Simulation summary

crystal	symmetry	theory	Sommerfeld parameter γ [mJ/(mol K²)]
RuIrNi2Al4	#25	PBEsol+DMFT	9.312